Simulation summary

Calculations on NiTmGe in Pnma with phonons alone in r2SCAN, at 300 K yield an electronic mean free path ℓ at T = 300 K calculated with r²SCAN of 5.5 nm.